Simulation summary

Dy<sub>4</sub>Tl<sub>5</sub> (space group P6<sub>3</sub>/mcm, no. 193)
functional: r2SCAN+rVV10
remark: with spin-orbit coupling
energy above the convex hull of competing phases: 31 meV per atom

CaSiF6 (space group P-1)
functional: DFT (r2SCAN)
energy above the convex hull of competing phases: 27 meV per atom